Simulation summary

[r2SCAN meta-GGA] NbPdGe (Pnma, orthorhombic): real relative permittivity (n² − k²) at 633 nm = 8.2, imaginary part of the relative permittivity at 633 nm = 25
[r2SCAN meta-GGA] Sr2Pd4ZnGe3 (P-4m2): real relative permittivity (n² − k²) at 633 nm = -8.6, imaginary part of the relative permittivity at 633 nm = 11
[r2SCAN meta-GGA] Ca2Pt4CuAl3 (P-4m2, tetragonal): real relative permittivity (n² − k²) at 633 nm = -8.8, imaginary part of the relative permittivity at 633 nm = 17
[r2SCAN meta-GGA] Cu3FeS8 (R-3, rhombohedral): real relative permittivity (n² − k²) at 633 nm = 3.9, imaginary part of the relative permittivity at 633 nm = 7.1